DFT results

GeBiSbS4 (space group I-4m2) by PET-OMat-S (machine-learned potential) -> conventional cell volume 339.3 Å³, number of formula units Z 2
Sr2LaTaAs4 (space group C2/m) by optB86b-vdW -> unit-cell volume (Z = 2) 417.6 Å³, volume per atom 26.10 Å³
Mn3BeSe4 (space group P-43m) by SevenNet-l3i5 (machine-learned potential) (remark: not the ground state) -> cell volume (8 atoms) 191.2 Å³
LaZnSn2 (space group P4/nmm) by HISS -> volume of the unit cell (8 atoms) 205.9 Å³, volume per atom 25.74 Å³
ZnTe (space group F-43m) by LDA -> cell volume V (8 atoms) 216.9 Å³
NbNi2Te3 (space group P21/m) by r2SCAN+rVV10 -> unit cell volume (Z = 2) 273.6 Å³
LiCaAlF6 (LiCAF) (space group P-31m) by PBE -> volume of the unit cell (Z = 2) 233.9 Å³, volume per atom 13.00 Å³
CaGa2Te4 (space group Cccm) by r2SCAN+rVV10 -> unit cell volume (28 atoms) 870.5 Å³
Fe10CoPd (space group C2/m) by r2SCAN+rVV10 -> unit cell volume 286.6 Å³, number of formula units Z 2, volume per atom 11.94 Å³
TaAgGe2 (space group P4/nmm) by optB88-vdW -> cell volume (Z = 2) 139.2 Å³
BaPtGe3 (space group I4mm) by PBEsol -> unit cell volume (Z = 2) 210.8 Å³
V9Mn4Ru11 (space group Cmmm) by r2SCAN -> unit cell volume 650.4 Å³, number of atoms in the cell 48
Ag2AlSn (space group P4/mmm) by MACE-MPA-0 (machine-learned potential) -> unit cell volume 79.20 Å³, number of atoms in the cell 4, volume per atom 19.80 Å³
Ti2NbMoC4 (space group R-3m) by PET-OMAD-S (machine-learned potential) -> unit cell volume (hexagonal axes) 245.1 Å³, number of atoms in the cell 24
AuAg4Sn (space group Amm2) by MACE-MPA-0 (machine-learned potential) -> volume of the unit cell (12 atoms) 230.0 Å³
Mn8Ge (space group I4/mmm) by r2SCAN -> unit-cell volume 257.6 Å³, number of atoms in the cell 18
ZrRh3B (space group Pm-3m) by r2SCAN -> conventional cell volume (5 atoms) 69.45 Å³
SbB3N4 (space group Pmm2) by PBE+D3(BJ) -> unit cell volume (Z = 1) 104.8 Å³
BPS4 (boron thiophosphate) (space group I222) by rev-vdW-DF2 -> unit cell volume 258.6 Å³, number of formula units Z 2
Rb3Y2TiTe6 (space group C2/m) by r2SCAN+rVV10 -> volume of the conventional unit cell (24 atoms) 844.6 Å³, volume per atom 35.19 Å³
CrTa3O6 (space group P6_3/mcm) by PBE -> conventional cell volume (20 atoms) 231.4 Å³
B27 titanium monosilicide by PBEsol -> conventional cell volume 116.0 Å³, number of formula units Z 4, volume per atom 14.50 Å³
K3Au7 (space group Cmmm) by r2SCAN -> conventional cell volume (20 atoms) 532.8 Å³
Li4Cu2Te3 (space group P-3m1) by r2SCAN+D4 -> volume of the conventional unit cell (9 atoms) 187.7 Å³, volume per atom 20.85 Å³
Sb2Se3 (antimony selenide) (space group C2/m) by PBE+D3(BJ) -> volume of the conventional unit cell 262.4 Å³, number of atoms in the cell 10
NbVO4 (space group Cmmm) by CHGNet 0.3.0 (machine-learned potential) -> unit cell volume (12 atoms) 138.8 Å³
GdVB4 (space group P6/mmm) by r2SCAN -> cell volume V (Z = 1) 58.68 Å³
Hf2Ti3Rh (space group R-3m) by r2SCAN -> unit cell volume (hexagonal axes, 18 atoms) 323.2 Å³, volume per atom 17.95 Å³
La2Co2I (space group P-6m2) by PBE -> cell volume V (Z = 1) 128.3 Å³, volume per atom 25.67 Å³
scheelite-type CaMoO4 (space group I41/a) by HSE06 -> unit-cell volume 314.4 Å³, number of formula units Z 4
Ir12FeCo2 (space group I4/m) by r2SCAN -> unit cell volume 413.9 Å³, number of atoms in the cell 30
Fe2Ni (space group Fd-3m) by PBEsol -> unit-cell volume 267.6 Å³, number of atoms in the cell 24